Computed values

| compound | symmetry | method | remark | result |
|---|---|---|---|---|
| MgSb2Se2S2 | C2/m | HSE06 | - | calculated band gap 1.9 eV |
| Rh₂CoAl | Fm3̄m, no. 225 | r2SCAN | - | V/N 13 Å3/atom |
| CaY₂MgO | P4/mmm, no. 123 | r2SCAN | - | λ at the reflectance dip 740 nm; reflectance R(λ_dip) 39 % |
| ordered Cs₁.₅Rb₀.₅Se | Ibam, no. 72 | PBEsol+D3(BJ) | doubtful: it includes the strain energy of another functional's geometry | formation energy per atom -1.1 eV/atom |